Calculated properties

Compound, Symmetry, Theory, Remark, Result
Zn2ScSbO6, No. 146, DFT-r2SCAN, signs depend on the cell's orientation, piezoelectric stress coefficient (e11) -0.14 C/m²; piezoelectric stress coefficient (e14) -0.08 C/m²; piezoelectric stress coefficient (e15) -0.43 C/m²; piezoelectric stress coefficient (e22) 0.06 C/m²; piezoelectric stress coefficient (e31) -1.09 C/m²; piezoelectric stress coefficient (e33) -0.27 C/m²
orthorhombic SrBi2Ta2O9, No. 36, DFT-r2SCAN, signs depend on the cell's orientation, piezoelectric stress coefficient (e15) -0.06 C/m²; piezoelectric stress coefficient (e24) 4.18 C/m²; piezoelectric stress coefficient (e31) 1.32 C/m²; piezoelectric stress coefficient (e32) 2.28 C/m²; piezoelectric stress coefficient (e33) 4.11 C/m²
CaCo3(CO3)4, P1, r2SCAN+U and HSE06, signs depend on the cell's orientation, piezoelectric stress coefficient (e31) 0.01 C/m²; piezoelectric stress coefficient (e32) -0.09 C/m²; piezoelectric stress coefficient (e33) -0.14 C/m²; piezoelectric stress coefficient (e34) 0.20 C/m²; piezoelectric stress coefficient (e35) -0.13 C/m²; piezoelectric stress coefficient (e36) -0.03 C/m²
In4As3P, No. 215, r2SCAN+rVV10 and r2SCAN, signs depend on the cell's orientation, piezoelectric stress coefficient (e14) 0.06 C/m²